Computed values

Pd by MACE-MPA-0 (machine-learned potential) -> cell volume V 62.08 Å³, number of atoms in the cell 4
4H-ZnS in P6<sub>3</sub>mc, #186 by PET-OMat-S (machine-learned potential) -> volume of the unit cell (Z = 4) 161.7 Å³
Co2 Ir1 Ru2 in Cm, #8 by PET-OMat-S (machine-learned potential) -> volume of the conventional unit cell 129.2 Å³, number of formula units Z 2, volume per atom 12.92 Å³
In1 La2 O1 Zr1 in P4/mmm, #123 by r2SCAN -> cell volume V 119.3 Å³, number of atoms in the cell 5
hexagonal Ni<sub>2</sub>Si by PW91 -> unit cell volume (Z = 2) 65.92 Å³, volume per atom 10.99 Å³
orthorhombic LaRhO<sub>3</sub> by PBE0 -> conventional cell volume 247.4 Å³, number of atoms in the cell 20, volume per atom 12.37 Å³
Cr1 I6 Li1 Rb2 in P-3m1, #164 by r2SCAN -> volume of the conventional unit cell 394.1 Å³, number of formula units Z 1, volume per atom 39.41 Å³
F7 Na3 Sn1 in Imma, #74 by r2SCAN+rVV10 -> unit cell volume (Z = 4) 745.8 Å³
Sr2OI2 in Ibam by PBE+D3 -> unit cell volume (Z = 4) 620.0 Å³, volume per atom 31.00 Å³
C8 Mo2 Ti3 Zr3 in P3m1, #156 by BEEF-vdW -> volume of the conventional unit cell 229.9 Å³, number of formula units Z 1, volume per atom 14.37 Å³
Tl2Lu3Cu5S8 in Cm by r2SCAN -> conventional cell volume (36 atoms) 706.7 Å³
ZrSnW2S6 in P63/m by r2SCAN -> unit-cell volume 424.0 Å³, number of formula units Z 2
Co2 Hf3 Si5 Ti2 in Pmm2, #25 by PBEsol -> conventional cell volume (Z = 1) 202.2 Å³
AlInO3 in R-3 by SevenNet-0 (machine-learned potential) -> volume of the unit cell (hexagonal axes, Z = 6) 326.5 Å³
WIrCu in P4/nmm by PET-OMat-S (machine-learned potential) -> cell volume 85.82 Å³, number of formula units Z 2, volume per atom 14.30 Å³
K2 O3 S1 W1 in C2/m, #12 by r2SCAN -> cell volume V 575.7 Å³, number of atoms in the cell 28